First-principles data

Calculations on Sr2Ag3InGe4 in P-4m2 with r2SCAN meta-GGA yield an average Sr Bader charge of 1.42 e, an average Ag Bader charge of -0.41 e, an average In Bader charge of 0.31 e and an average Ge Bader charge of -0.48 e. With r2SCAN+rVV10, we obtain for Br3GeRb in R3m, no. 160 an average Rb Bader charge of 0.89 e, an average Ge Bader charge of 0.98 e and an average Br Bader charge of -0.62 e.